Simulation summary

Compound  Space group  Theory  ε′(633 nm)  Imaginary permittivity ε″ at 633 nm
Ca2LaGa4  Immm  r2SCAN  1.4  18
Zr6CuBi2  P-62m  r2SCAN  6.8  21